First-principles data

Formula  Symmetry  Case  Method  Remark  Result  measured
ZrIr2As2  I4/mmm  -  MACE-MPA-0 (machine-learned potential)  doubtful: it relaxed to a cell whose proportions differ from the given one's by over 8%  minimum optical phonon frequency ω_min at the Γ point (imaginary modes negative) 42.01 cm-1  -
Ti2CuGe  P4/mmm  -0.5% biaxial strain in the (001) plane  optPBE-vdW  -  minimum optical phonon frequency ω_min at the Γ point (imaginary modes negative) 119.0 cm-1  -
rock-salt ZnO  Fm-3m, #225  uniaxial strain ε = -1% along [111]  PBEsol+D4  -  minimum optical phonon frequency ω_min at the Γ point (imaginary modes negative) 243.4 cm-1; mean high-frequency relative permittivity 5.382; mean long-wavelength refractive index 2.320; extraordinary minus ordinary refractive index -0.009  unstrained ZnO (P63mc): electronic permittivity 3.7 (optical frequencies); unstrained ZnO (hexagonal): refractive index 2.01 (powder, pigment); unstrained ZnO (zincite, P63mc): size of the birefringence 0.016 (at 589 nm, uniaxial positive)
ordered CdS0.75Te0.25  Cm, #8  uniaxial strain ε = -0.5% along [100]  DFT-r2SCAN  -  minimum optical phonon frequency ω_min at the Γ point (imaginary modes negative) 30.88 cm-1  -
scandium zirconium mercury nitride (ScZr2HgN)  P4/mmm, #123  -  DFT-HSE06  -  minimum optical phonon frequency ω_min at the Γ point (imaginary modes negative) 105.6 cm-1  -
cesium lanthanum selenide (CsLaSe2)  P-3m1, #164  -  DFT-r2SCAN  -  minimum optical phonon frequency ω_min at the Γ point (imaginary modes negative) 41.87 cm-1; mean phonon thermal conductivity κ_ph at a temperature of 300 K 1.831 W/(m·K); κ_L perpendicular to c at 300 K 2.200 W/(m·K); c-axis phonon thermal conductivity κ_ph at T = 300 K 1.094 W/(m·K); orientation-averaged phonon thermal conductivity at 300 K for isotopically pure material 1.841 W/(m·K)  -
AgSiP  R3m, #160  -  SOGGA  -  minimum optical phonon frequency ω_min at the Γ point (imaginary modes negative) 72.90 cm-1  -
K3MgCdBiO6  C2  on the lattice of K3MgCoBiO6  PET-OMat-S (machine-learned potential)  -  minimum optical phonon frequency ω_min at the Γ point (imaginary modes negative) 95.57 cm-1  -
intermetallic Hf2NbBi  P4/mmm, #123  -  DFT-PBEsol  -  minimum optical phonon frequency ω_min at the Γ point (imaginary modes negative) 94.78 cm-1  -
CoNi8  I4/mmm  -  DFT-PBEsol  -  minimum optical phonon frequency ω_min at the Γ point (imaginary modes negative) 188.0 cm-1  -
intermetallic PdZnAgCu  P4mm, #99  -  PET-OMAD-S (machine-learned potential)  -  minimum optical phonon frequency ω_min at the Γ point (imaginary modes negative) 126.5 cm-1  -
SiSSe  C2/m, #12  (001) plane strained biaxially by -4.5%, remaining dimensions unchanged  rVV10  -  minimum optical phonon frequency ω_min at the Γ point (imaginary modes negative) 72.10 cm-1  -
potassium thallium indium bromide (K2Tl3InBr6)  C2, #5  -  DFT-r2SCAN  -  minimum optical phonon frequency ω_min at the Γ point (imaginary modes negative) 15.98 cm-1; mean high-frequency relative permittivity 3.883; mean long-wavelength refractive index 1.971  -
ordered Ga0.2Al0.8N  Immm, #71  pressurized to 3 GPa  DFT-PBEsol  -  minimum optical phonon frequency ω_min at the Γ point (imaginary modes negative) 171.9 cm-1; mean phonon thermal conductivity κ_ph at a temperature of 300 K 31.29 W/(m·K); orientation-averaged phonon thermal conductivity at 300 K for isotopically pure material 31.47 W/(m·K)  -
Sn3Si2Ge  Imm2, #44  -0.5% (001) biaxial strain  GFN1-xTB (tight binding)  -  minimum optical phonon frequency ω_min at the Γ point (imaginary modes negative) 23.01 cm-1  -
ScSb2Se2S2Br  C2/m, #12  uniaxial strain ε = -1% along [010]  r2SCAN+D3(BJ)  -  minimum optical phonon frequency ω_min at the Γ point (imaginary modes negative) 41.78 cm-1  -
Li5NBr2  Immm  at 4 GPa  DFT-r2SCAN  -  minimum optical phonon frequency ω_min at the Γ point (imaginary modes negative) 95.51 cm-1; mean high-frequency relative permittivity 3.610; mean long-wavelength refractive index 1.900  -
cesium copper carbide (CsCuC2)  P4/mmm, #123  -  SevenNet-l3i5 (machine-learned potential)  -  minimum optical phonon frequency ω_min at the Γ point (imaginary modes negative) 64.82 cm-1  -
barium strontium calcium sulfide (Ba2SrCaS4)  P2/m, #10  uniaxial strain ε = +0.75% along [100]  PET-OMAD-S (machine-learned potential)  -  minimum optical phonon frequency ω_min at the Γ point (imaginary modes negative) 65.44 cm-1  -
ordered Zn0.25Cd0.75Te  Amm2, #38  -  DFT-r2SCAN  -  minimum optical phonon frequency ω_min at the Γ point (imaginary modes negative) 29.12 cm-1; mean phonon thermal conductivity κ_ph at a temperature of 300 K 4.487 W/(m·K); orientation-averaged phonon thermal conductivity at 300 K for isotopically pure material 4.559 W/(m·K)  -
Pd3Cd  Pm-3m  -  rev-vdW-DF2  -  minimum optical phonon frequency ω_min at the Γ point (imaginary modes negative) 129.3 cm-1  -
bismuth iron oxide (Bi3FeO)  Pm-3m, #221  -  MACE-MPA-0 (machine-learned potential)  not the ground state  minimum optical phonon frequency ω_min at the Γ point (imaginary modes negative) -151.7 cm-1  -
intermetallic Sc5Co4Pd  P4/mmm, #123  -  DFT-PBEsol  -  minimum optical phonon frequency ω_min at the Γ point (imaginary modes negative) 57.43 cm-1  -
Na4OCl2  I4/mmm, #139  -  SevenNet-l3i5 (machine-learned potential)  -  minimum optical phonon frequency ω_min at the Γ point (imaginary modes negative) 71.71 cm-1  -
Pb2Cd2S3Te  Pm, #6  -  DFT-PBEsol  -  minimum optical phonon frequency ω_min at the Γ point (imaginary modes negative) 21.49 cm-1  -
strontium molybdenum oxide (Sr2MoO5)  C2, #5  pressurized to 6 GPa  DFT-HSE06  -  minimum optical phonon frequency ω_min at the Γ point (imaginary modes negative) 128.9 cm-1  -
BaAu2SiSe2Te2  C2, #5  using the BaAg2SiSe2Te2 cell parameters  HSE12s  -  minimum optical phonon frequency ω_min at the Γ point (imaginary modes negative) 26.80 cm-1  -
Al3PAs2  P3m1, #156  pressurized to 3 GPa  DFT-r2SCAN  -  minimum optical phonon frequency ω_min at the Γ point (imaginary modes negative) 70.56 cm-1; mean phonon thermal conductivity κ_ph at a temperature of 300 K 64.63 W/(m·K); κ_L perpendicular to c at 300 K 71.20 W/(m·K); c-axis phonon thermal conductivity κ_ph at T = 300 K 51.47 W/(m·K); orientation-averaged phonon thermal conductivity at 300 K for isotopically pure material 64.63 W/(m·K)  -
cobalt tin fluoride (CoSnF6)  R-3, #148  -  DFT-r2SCAN  -  minimum optical phonon frequency ω_min at the Γ point (imaginary modes negative) 125.9 cm-1  -
ordered Cd0.25Zn0.75Se  R3m, #160  -  DFT-r2SCAN  -  minimum optical phonon frequency ω_min at the Γ point (imaginary modes negative) 33.62 cm-1  -
ZrTiGe2O8  Immm, #71  -  DFT-PBEsol  -  minimum optical phonon frequency ω_min at the Γ point (imaginary modes negative) 61.67 cm-1; mean phonon thermal conductivity κ_ph at a temperature of 300 K 8.995 W/(m·K); orientation-averaged phonon thermal conductivity at 300 K for isotopically pure material 9.105 W/(m·K)  -
SrGa2B2N  I4/mmm, #139  pressurized to 5 GPa  PET-OMat-S (machine-learned potential)  -  minimum optical phonon frequency ω_min at the Γ point (imaginary modes negative) 114.6 cm-1  -